DFT results

- Pb5Se2Te3 (R-3m): HSE06 conventional cell volume (hexagonal axes, 30 atoms) 972.5 Å³
- Ni2Hg3Ge (Fd-3m, No. 227): GGA-PBE conventional cell volume 1629 Å³, number of formula units Z 16